| compound | space group | method | bulk resistivity times mean free path along the axis where the product is largest [×10⁻¹⁶ Ω m²] |
|---|---|---|---|
| intermetallic SrY4Al5 | P4/mmm, no. 123 | r2SCAN | 60.1 |
| copper tin phosphide (CuSnP) | P-6m2, no. 187 | r2SCAN | 27.0 |
| TiWRh6 | P4/mmm | r2SCAN | 10.2 |
| strontium gold germanide (Sr2Au6Ge3) | P-62m, no. 189 | r2SCAN | 27.1 |